DFT results

Formula & Symmetry & experiment & Theory & Result \\
\hline
WTa$_2$N & C2/m & - & r2SCAN & density 16.39 g/cm³; cohesive energy 7.61 eV/atom; states at Fermi level 0.546 per eV per atom \\
Pt2IrSe4 & R-3m & - & optB86b-vdW & density 10.75 g/cm³; energy above competing phases 65 meV/atom; states at Fermi level 0.60 per eV per atom \\
columbite-type V$_2$MgO$_6$ & - & - & r2SCAN & density 4.07 g/cm³; energy above competing phases 21 meV/atom; cohesive energy 5.78 eV/atom \\
FeTi$_{15}$C$_{15}$N & R$\bar{3}$m & - & r2SCAN & density 5.03 g/cm³; energy above competing phases 61 meV/atom; cohesive energy 6.99 eV/atom; states at Fermi level 0.19 per eV per atom \\
Cd2Zn2TeSe3 & C2 & - & r2SCAN & density 5.53 g/cm³; energy above competing phases 27 meV/atom; cohesive energy 2.60 eV/atom \\
HfSiTe & P4/nmm & density 8.47 g/cm³ (calculated from lattice parameters) & r²SCAN+D4 & density 8.24 g/cm³; energy above competing phases -19 meV/atom; states at Fermi level 0.21 per eV per atom \\
cubic perovskite SnBaO$_3$ & - & density 7.23 g/cm³ (cubic, calculated from lattice constant) & r2SCAN & density 7.16 g/cm³; energy above competing phases -36 meV/atom; cohesive energy 5.23 eV/atom \\
ZnSrSe$_2$ & I$\bar{4}$2d & - & r²SCAN+rVV10 & density 4.98 g/cm³; energy above competing phases 154 meV/atom; cohesive energy 3.71 eV/atom \\